Calculated properties

Calculations on GaNb₂C (R3m) with PBEsol yield a unit cell volume (hexagonal axes, 12 atoms) of 169.5 Å³. With PET-OMat-S (machine-learned potential), we obtain for FeMnSc₂O₆ (Fm3̄m) a unit cell volume of 423.3 Å³ and a number of atoms in the cell of 40. With HSE06, we obtain for In₅CuBa (P4/mmm) a unit cell volume (7 atoms) of 187.3 Å³ and a volume per atom of 26.76 Å³. Calculations on C14H11Br2N (P21) with r2SCAN+rVV10 yield a unit cell volume (Z = 2) of 591.9 Å³. Calculations on Hg₂SSe (P6₃mc) with PBEsol yield a unit cell volume of 216.5 Å³ and a number of formula units Z of 2. With MACE-MPA-0 (machine-learned potential), we obtain for zinc-blende CuCl (F4̄3m) a unit cell volume (8 atoms) of 160.3 Å³ and a volume per atom of 20.03 Å³. With LDA, we obtain for Ge₂BiSbTeSe₄ (Cm) a unit cell volume of 477.0 Å³, a number of atoms in the cell of 18 and a volume per atom of 26.50 Å³. With HSEsol+SOC, we obtain for BiSbO₄ (I4₁/a) a unit cell volume (Z = 4) of 316.8 Å³. With r2SCAN, we obtain for LiMgVO4 (Cmcm) a unit cell volume of 299.6 Å³ and a number of atoms in the cell of 28. Calculations on Sc3CoBC3 (Cm) with PET-OMat-S (machine-learned potential) yield a unit cell volume of 184.8 Å³ and a number of formula units Z of 2. With r2SCAN+D3(BJ), we obtain for Al₂Ti₃Y₃C₂ (P4mm) a unit cell volume (Z = 1) of 184.0 Å³. With r2SCAN+U, we obtain for RuMnNiLiO₆ (R3) a unit cell volume (hexagonal axes, 30 atoms) of 293.4 Å³. With r2SCAN+rVV10, we obtain for PtPI (F4̄3m) a unit cell volume (48 atoms) of 1325 Å³. Calculations on marcasite FeS2 (Pnnm) with PBEsol yield a unit cell volume of 78.07 Å³ and a number of atoms in the cell of 6. With r2SCAN, we obtain for TaNbCuAl3 (R3m) a unit cell volume (hexagonal axes) of 269.3 Å³, a number of formula units Z of 3 and a volume per atom of 14.96 Å³. Calculations on ZrK₂SiO₅ (Cmcm) with r2SCAN yield a unit cell volume (Z = 4) of 500.4 Å³ and a volume per atom of 13.90 Å³. With rVV10, we obtain for FeB₂ (P6/mmm) a unit cell volume (Z = 1) of 21.93 Å³. Calculations on CsCl-type AuCs with PET-OMAD-S+D3(BJ) (machine-learned potential) yield a unit cell volume (Z = 1) of 64.98 Å³ and a volume per atom of 32.49 Å³. Calculations on InGaAl3Sb5 (Imm2) with HSE06 yield a unit cell volume (20 atoms) of 606.7 Å³. With rev-vdW-DF2, we obtain for 3R-WS₂ a unit cell volume (hexagonal axes, Z = 3) of 162.6 Å³. Calculations on FeLa₂ScO₆ (R3̄) with PBEsol (remark: not the ground state; doubtful) yield a unit cell volume (hexagonal axes) of 374.7 Å³ and a number of formula units Z of 3. With r2SCAN, we obtain for Ni2GaSi3 (R3m) a unit cell volume (hexagonal axes, 18 atoms) of 239.4 Å³. Calculations on K3VTe4 (I-43m) with r2SCAN+rVV10 yield a unit cell volume (16 atoms) of 585.3 Å³. With PET-OMat-S+D3(BJ) (machine-learned potential), we obtain for InSeBr (P2₁/m) a unit cell volume (6 atoms) of 167.5 Å³. Calculations on HfTa2Zr3N6 (P-6m2) with optB86b-vdW yield a unit cell volume of 136.9 Å³, a number of formula units Z of 1 and a volume per atom of 11.41 Å³. Calculations on Pd₅Co₃ (Pmm2) with PBEsol yield a unit cell volume of 105.8 Å³ and a number of formula units Z of 1. With PBE, we obtain for Sn₃Mg₂O₅ (R3m) a unit cell volume (hexagonal axes) of 497.3 Å³ and a number of atoms in the cell of 30. With r2SCAN, we obtain for GaMn₃ (Pm3̄n) (remark: doubtful) a unit cell volume (8 atoms) of 122.9 Å³. With LDA, we obtain for MgPb₃S₄ (R3̄m) a unit cell volume (hexagonal axes, 24 atoms) of 561.3 Å³ and a volume per atom of 23.39 Å³. Calculations on WMgZn₂O₆ (I4/m) with LDA+U yield a unit cell volume of 208.7 Å³ and a number of formula units Z of 2. Calculations on Ba3SrTa2O9 (P-3m1) with BEEF-vdW yield a unit cell volume of 242.6 Å³ and a number of formula units Z of 1. With BEEF-vdW, we obtain for InB₄N₄P (R3m) a unit cell volume (hexagonal axes, Z = 3) of 266.7 Å³.